First-principles data

Within r²SCAN, Ca₈Sc₂Pd₃₀Ge₅ (R3̄m, No. 166) is found to have a unit cell volume (hexagonal axes, 135 atoms) of 2398 Å³.
Within r²SCAN, CaMgHgF₆ (P4₂nm, No. 102) is found to have a unit cell volume (18 atoms) of 257.2 Å³.